Task: estimate the r²SCAN+rVV10 result for SiNF (P63mc).
Answer: total spin moment per formula unit 0.00 μB

Task: estimate the rVV10 result for FeNdO₃ (No. 62) (remark: in its own antiferromagnetic order; 4f moments left out).
Answer: total spin moment per formula unit 0.00 μB

Task: estimate the DFT-PBE result for Y4Pt3As4 (Imm2).
Answer: total spin moment per formula unit 0.00 μB

Task: estimate the r²SCAN+U+rVV10 result for MoCrCl₆ (No. 148).
Answer: total spin moment per formula unit 6.0 μB

Q: What does DFT (r2SCAN) give for Cu₂Pt₃Ni (No. 123)?
A: The total spin moment per formula unit is 0.00 μB.

Q: What does DFT-PBEsol give for L12 Pd₃Fe?
A: The total spin moment per formula unit is 4.31 μB.

Task: estimate the DFT (r2SCAN) result for NiPtFeMn (No. 47) (remark: another spin order may be lower).
Answer: total spin moment per formula unit 8.10 μB

Q: What does DFT (r2SCAN) give for zircon-type VHoO₄ (remark: 4f moments left out)?
A: The total spin moment per formula unit is 0.00 μB.

Q: What does r²SCAN+rVV10 give for HgCsSbSe₃ (No. 63)?
A: The total spin moment per formula unit is 0.00 μB.

Q: What does DFT (r2SCAN) give for Tc₂Y (No. 15)?
A: The total spin moment per formula unit is 0.00 μB.

Task: estimate the DFT-PBE result for Sn₃Ir₃La₂Ca (No. 38).
Answer: total spin moment per formula unit 0.00 μB

Task: estimate the DFT (r2SCAN) result for FeNb₄P (No. 124).
Answer: total spin moment per formula unit 1.28 μB

Q: What does r²SCAN+rVV10 give for OsSc₄Cl₄ (No. 15)?
A: The total spin moment per formula unit is 0.00 μB.

Task: estimate the r²SCAN+rVV10 result for VCrAg₂Se₄ (No. 8) (remark: the magnetic order is undecided).
Answer: total spin moment per formula unit 5.00 μB

Q: What does r²SCAN+rVV10 give for ReLa₇Br₁₂ (No. 148)?
A: The total spin moment per formula unit is 1.0 μB.

Q: What does HSE06+D3 give for HgCdSe2 (I-42d)?
A: The total spin moment per formula unit is 0.00 μB.

Task: estimate the r²SCAN+rVV10 result for CuKCs₂O₂ (No. 136).
Answer: total spin moment per formula unit 0.00 μB

Task: estimate the DFT-PBEsol result for In2MnNiO6 (P21/c).
Answer: total spin moment per formula unit 5.0 μB

Task: estimate the DFT (r2SCAN) result for Au₃Ti₂ (No. 12) (remark: another spin order may be lower).
Answer: total spin moment per formula unit 2.22 μB

Q: What does r²SCAN+rVV10 give for SrBa₂Cl₆ (No. 164)?
A: The total spin moment per formula unit is 0.00 μB.

Task: estimate the DFT (r2SCAN) result for Cr₃LiRb₂F₁₂ (No. 166) (remark: another spin order may be lower).
Answer: total spin moment per formula unit 9.0 μB

Q: What does hybrid DFT (HSE06) give for Li3Hf2Zr2Ni4In3Pb (Cm)?
A: The total spin moment per formula unit is 0.00 μB.

Q: What does r²SCANh give for SnCa₂ (No. 62)?
A: The total spin moment per formula unit is 0.00 μB.

Task: estimate the DFT (r2SCAN) result for LiRh (Pm-3m).
Answer: total spin moment per formula unit 0.37 μB